DFT results

| crystal | symmetry | system | method | remark | result |
|---|---|---|---|---|---|
| AuBa | Pnma | - | r²SCAN | - | rms vibrational amplitude of barium along a single axis at T = 298 K 0.127 angstrom; rms vibrational amplitude of gold along a single axis at T = 298 K 0.140 angstrom |
| Ti4ZnGa11 | P4mm | - | r²SCAN | - | Zn-site V_zz 4.63 ×10²¹ V/m²; quadrupole asymmetry parameter for zinc 0.00; absolute value of eQV_zz/h at the zinc nucleus 13.7 MHz; highest Zn NQR frequency 4.10 MHz |
| BaNb2Co2As4 | Imma | - | r²SCAN | - | E_form -0.63 eV atom⁻¹ |
| Cs2Zn3GeP4 | C222 | - | r2SCAN + SOC | - | valence-band spin splitting 0.00 meV; conduction band spin-splitting energy 0.00 meV |
| YMnFe | Imma | - | r²SCAN | - | Fe-site V_zz -2.43 ×10²¹ V/m²; quadrupole asymmetry parameter for iron 0.10 |
| KTlFe2I8 | C2/m | - | r2SCAN+U+rVV10 | - | 3p orbital population per K atom (occupied states) 6.0; occupied K 3p band center relative to the valence band maximum -13.00 eV; 6s orbital population per Tl atom (occupied states) 2.0; occupied Tl 6s band center relative to the valence band maximum -4.28 eV; 6p orbital population per Tl atom (occupied states) 0.9; 3d orbital population per Fe atom (occupied states) 6.1 |
| BiNdTl2S4 | P2/m | - | r2SCAN+rVV10 shifted to the HSE06 gap | - | static refractive index n(0) 3.04; optical dielectric constant 9.22; real part of the complex refractive index at 589 nm 3.59; double refraction at long wavelengths 0.059; birefringence at a wavelength of 589 nm 0.153; direct optical absorption onset E_onset at 1 μm⁻¹ 1.96 eV |
| TaTeO5 | P1 | - | r²SCAN | - | Froehlich coupling parameter of the electron polaron 2.27; electron polaron binding energy 167 meV; hole Fröhlich coupling constant 3.58; E_b (hole polaron) 269 meV |
| In4Zn2Ba3 | C2/m | - | r²SCAN | - | real dielectric function ε_1(633 nm) -4.6; ε″(633 nm) 21 |
| PtFe8Mn | Cmmm | - | HLE17 | - | net magnetization 2.56 μB per atom |
| WLaO4Cl | Pnma | - | r²SCAN | - | La-site V_zz -16.3 ×10²¹ V/m²; quadrupole asymmetry parameter for lanthanum 0.83; absolute value of eQV_zz/h at the lanthanum nucleus 81.2 MHz; highest La NQR frequency 16.1 MHz; W-site V_zz 15.2 ×10²¹ V/m²; quadrupole asymmetry parameter for tungsten 0.50 |
| BiSn3Ir4Sr2 | P-4m2 | - | r²SCAN | - | real dielectric function ε_1(633 nm) -6.2; ε″(633 nm) 13 |
| Cu3K4O6 | C2/m | - | r²SCAN | - | T_CW 103 K |
| BeKN | Cmce | - | r²SCAN | - | lowest q = 0 optical phonon frequency ν_opt (minus sign if imaginary) 82.21 cm^-1; orientation-averaged phonon thermal conductivity at room temperature 8.529 W m-1 K-1; Tr(κ_L)/3 at room temperature with zero isotopic mass variance 8.594 W m-1 K-1 |
| Bi4AlSr4 | P4_2/nmc | - | r2SCAN+rVV10 | - | 4d-projected local density of states at the Fermi level per eV per strontium atom 0.19; 3p-projected local density of states at the Fermi level per eV per aluminum atom 0.014; 6s-projected local density of states at the Fermi level per eV per bismuth atom 0.004; 6p-projected local density of states at the Fermi level per eV per bismuth atom 0.88 |
| Ni2RhSe6 | C2/m | - | r2SCAN+rVV10 | - | energy width ΔE of the hyperbolic window 0.00 eV; interband ε_2 averaged over 800–2500 nm 40 |
| ScIr5Al4 | P4/mmm | - | r²SCAN | - | ρλ along the worst axis 21.8 ×10⁻¹⁶ Ω m² |
| rhombohedral AgInO2(01-12) on tetragonal Sr3SiO5(101) | - | - | r2SCAN+rVV10 | - | work per unit area to separate the interface into two free surfaces 1.21 J/m2; shortest nearest-neighbour distance across the interface 2.12 angstrom; interface dipole potential 0.79 eV |
| WZn2MgN4 | I-42m | - | r²SCAN | - | energy above the convex hull 10 meV atom⁻¹; cohesive energy (E_coh) 4.60 eV atom⁻¹; density 6.63 g/cm3; formation energy with SOC -0.622 eV atom⁻¹ |
| Al4Co3Fe | P4/mmm | - | r²SCAN | metallic, and in good metals electrons carry most of the heat | bulk modulus divided by modulus of rigidity 1.37; P-wave velocity V_P 7.28 km s⁻¹; sound velocity v_T (shear mode) 4.43 km s⁻¹; v_m 4.89 km s⁻¹; θ_Debye 642 K; lower limit of lattice thermal conductivity 1.7 W m-1 K-1 |
| BaGeTeO6 | P312 | electrons | r2SCAN + SOC | - | thermopower S with 1e+18 carriers/cm³ at room temperature -405 μV/K; thermopower S with 1e+19 carriers/cm³ at room temperature -214 μV/K; thermopower S with 1e+20 carriers/cm³ at room temperature -70 μV/K |
| Ru2RhSr3O9 | P-3m1 | - | r²SCAN | - | Curie point temperature 490 K; mean-field ordering temperature 740 K; bandwidth of spin-wave excitations 1250 meV |
| V4Zn4Cs2O15 | C2/c | - | r2SCAN shifted to the HSE06 gap | - | refractive index (589 nm, nearly ⊥ ab plane) 1.85; real part of the refractive index for E ∥ b at 589 nm 1.86; refractive index for 589 nm light polarised at an angle of 8° to the a-axis 1.87 |
| ScSbO4 | Cmmm | holes | HSE06 + SOC | - | thermopower S with 1e+18 carriers/cm³ at room temperature 561 μV/K; thermopower S with 1e+19 carriers/cm³ at room temperature 364 μV/K; thermopower S with 1e+20 carriers/cm³ at room temperature 177 μV/K; thermopower S with 1e+21 carriers/cm³ at room temperature 53 μV/K |